[HSE06+D3] C6H4F4I2N2 [P-1]: unit-cell volume (18 atoms) = 273.5 Å³